First-principles data

CdTaNi2 (P4/mmm) by optB86b-vdW -> electronic density of states near the Fermi level (within about 0.2 eV) 0.498 states/eV per atom, mean Fermi speed 4.129 10⁵ m/s
Fe1 La1 Si3 (I4mm) by r2SCAN meta-GGA -> electronic density of states near the Fermi level (within about 0.2 eV) 0.441 states/eV per atom